Simulation summary

HSE06 predicts that trigonal FrRb$_2$At$_3$ (P-3m1) has a calculated bandgap of 3.85 eV.

r2SCAN+SOC predicts that electrons in TiNbSbO6 (P-1) has a peak thermoelectric power factor per relaxation time at 300 K of 23 ×10¹⁰ W/(m K² s), a peak thermoelectric power factor per relaxation time at 600 K of 28 ×10¹⁰ W/(m K² s) and a peak thermoelectric power factor per relaxation time at 900 K of 29 ×10¹⁰ W/(m K² s).